DFT results

hexagonal CdS(10-10)/CaFe2O4-type SrY2O4(100) junction by r²SCAN+rVV10 => interfacial work of separation 0.53 J m-2, shortest interfacial contact distance 2.15 Å, dipole potential step across the interface 1.30 eV
tetragonal Th2N2Te(102)/orthorhombic MoO3(100) junction by r²SCAN+rVV10 => interfacial work of separation 0.822 J m-2, shortest interfacial contact distance 2.48 Å, dipole potential step across the interface -2.49 eV